First-principles data

When Na2CuAuF8 (space group P-1, #2) is calculated with DFT-r2SCAN, the energy above hull is 35 meV/atom, the cohesive energy is 3.37 eV/atom, the density is 4.60 g/cm³ and the formation energy with spin-orbit coupling is -2.009 eV/atom. When Al on Si's site next to Ga on Si's site in α-quartz SiO2 (space group P3221) is calculated with DFT-HSE06 (remark: shallow levels aren't counted), the lowest stable charge is -2 e. We ran an optimally tuned hybrid with spin-orbit coupling on GaNbF6 (space group R-3, #148) and found that its calculated band gap is 6.50 eV. When a Nb atom occupying a Zr lattice site in Na2Cu2ZrS4 (space group C2/m, #12) is calculated with r2SCAN with HSE06 band edges, the zero phonon line (electron capture at charge +1) is 0.50 eV, the relaxation energy (electron capture at charge +1) is 0.33 eV, the mean phonon energy (electron capture at charge +1) is 27 meV, the lower bound on the Huang Rhys factor (electron capture at charge +1) is 12.2 and the classical barrier to nonradiative capture (electron capture at charge +1) is 0.02 eV. When Cs4CdCl6 (space group R-3c) is calculated with r2SCAN+rVV10 shifted to the HSE06 gap, the refractive index at long wavelengths is 1.66, the electronic permittivity is 2.75, the refractive index at 589 nm is 1.68, the birefringence at long wavelengths is 0.008, the birefringence at 589 nm is 0.009 and the Abbe number is 44. In the lab, it shows a refractive index of 1.74 (at 589 nm, middle principal value). When a missing Bi atom in BiInS3 (space group Pnma, #62) is calculated with DFT-HSE06 (remark: further charges may be stable), the transition level above valence band (+3/+1) is 0.63 eV, the transition level below conduction band (+3/+1) is 1.55 eV, the transition level above valence band (+1/-3) is 1.41 eV and the transition level below conduction band (+1/-3) is 0.77 eV. We ran r2SCAN+U+rVV10 on Cu2SbCl6 (space group C2, #5) and found that its net moment is 0.11 μB/atom. We ran r2SCAN+rVV10 with dielectric-dependent hybrid r2SCAN band edges on InGaAs2(100) [zincblende (110)] with a CuInSe2(110) overlayer (remark: not checked against measurements) and found that its valence offset (film less substrate) is -0.24 eV and its conduction offset (film less substrate) is -0.06 eV. We ran DFT-r2SCAN on MnAl3C3 (space group R3m, #160) and found that its largest atomic moment is 2.72 μB, its magnetisation is 0.00 T, its size of the spin polarisation at Fermi level is 0.00 % and its lead of parallel spins over the best other order is -80 meV per magnetic atom. When B2 CoAl (space group Pm-3m, #221) is calculated with optB86b-vdW, the spin moment of Co is 0.00 μB. We ran r2SCAN's bands fitted to HSE06's (with spin-orbit coupling) on kesterite-type Cu2ZnSiS4 (temperature: 600, bands: hse06, doping: 21) and found that its band gap of the bands used, in HSE06 with spin-orbit coupling, negative for an overlap is 2.97 eV. When MoCoB (space group Pnma, #62) is calculated with DFT-r2SCAN, the superconducting temperature at other mu star (0.10) is 0.00 K and the superconducting temperature at other mu star (0.16) is 0.00 K. We ran DFT-r2SCAN on CrIr3 (space group Pm-3m, #221) and found that its magnetisation is 0.28 T, its size of the spin polarisation at Fermi level is 46 % and its lead of parallel spins over the best other order is 98 meV per magnetic atom. We ran DFT-r2SCAN on the (10-10) surface of LaAg3Sb2 (space group P-3m1, #164) (4.0 Å thick film) and found that its work function is 3.89 eV. When RaZrO3 (space group Pm-3m) is calculated with DFT-r2SCAN, the calculated smallest direct gap is 3.857 eV. We ran r2SCAN+rVV10 on Ge3AsTe4 (space group Imm2, #44) and found that its width of hyperbolic range is 0.00 eV and its mean interband ε2 from 800 to 2500 nm is 84. When ZrNbCu (space group P4/nmm) is calculated with DFT-r2SCAN, the volume is 17.5 Å³/atom. We ran WC on LiZrPdGa (space group F-43m, #216) and found that its calculated smallest direct gap is 1.156 eV. When Sr2FeReO6 (space group C2/m, #12) is calculated with r2SCAN+U, the calculated whole band gap of the insulating spin is 2.10 eV. When ZrIr (space group P21/m) is calculated with DFT-r2SCAN, the energy of formation is -0.94 eV/atom. We ran DFT-r2SCAN on hexagonal Fe3Ge and found that its log moment slope with log volume is 0.87 and its hydrostatic bulk modulus is 136 GPa. When CdBiSb (space group C2) is calculated with r2SCAN+rVV10, the plasma frequency is 1.70 eV, the rms Fermi velocity is 5.86 ×10⁵ m/s, the resistivity times mean free path is 115 ×10⁻¹⁶ Ω m², the lowest plasma frequency is 0.76 eV, the highest plasma frequency is 2.73 eV and the resistivity times mean free path along best axis is 50.0 ×10⁻¹⁶ Ω m². When La3Co2Ga3 (space group C2/m, #12) is calculated with DFT-r2SCAN, the unscreened plasma energy of free electrons is 2.67 eV, the least unscreened plasma energy over polarisations is 2.32 eV, the lowest plasmon is 12.97 eV, the plasmonic quality −ε1/ε2 at 633 nm is 0.02, the sunlight absorbed by an opaque piece is 43 % and the daylight through a 10 nm film is 22 %. When K2PaI8 (space group C2/m, #12) is calculated with r2SCAN+rVV10, the field gradient Vzz (K) is -1.89 ×10²¹ V/m², the field gradient's asymmetry (K) is 0.80, the quadrupole coupling size (K) is 2.75 MHz and the highest NQR line (K) is 1.52 MHz. When ErCu2Ge2 (space group I4/mmm, #139) is calculated with DFT-r2SCAN (remark: metallic, and in good metals electrons carry most of the heat), the bulk over shear modulus is 1.86, the longitudinal sound speed is 4.69 km/s, the transverse sound speed is 2.62 km/s, the mean sound speed is 2.92 km/s, the Debye temperature is 342 K and the minimum lattice thermal conductivity is 0.86 W/(m K). We ran r2SCAN+rVV10 on Sr3MgCo2O6 (space group C2, #5) (remark: not the ground state) and found that its net moment is 0.50 μB/atom. We ran r2SCAN+rVV10 on the TaN-terminated TaN(10−11) (tungsten carbide type)/Mo(110) interface and found that its work of separation is 4.46 J/m², its work of adhesion (at most twice the metal's surface energy) is 4.46 J/m², its contact angle is 71 degrees and its spacing is 2.02 Å. We ran DFT-r2SCAN on Ca3Au3Ga (space group C2/m, #12) and found that its field gradient Vzz (Ga) is 6.16 ×10²¹ V/m², its field gradient's asymmetry (Ga) is 0.18, its quadrupole coupling size (Ga) is 25.5 MHz and its highest NQR line (Ga) is 12.8 MHz. When CuAuS4 (space group P2/c, #13) is calculated with DFT-r2SCAN, the mean electron mass is 0.44 m_e. We ran DFT-PBEsol on YIn2BiSeS3 (space group Pm, #6) (remark: without LO-TO splitting) and found that its top optical phonon is 244 cm-1. When Ag5Cr2F12 (space group C2/m, #12) is calculated with DFT-HSE06, the calculated band gap is 1.93 eV. We ran DFT-r2SCAN on MgNbPd6 (space group P4/mmm, #123) and found that its mean interband ε2 from 800 to 2500 nm is 30.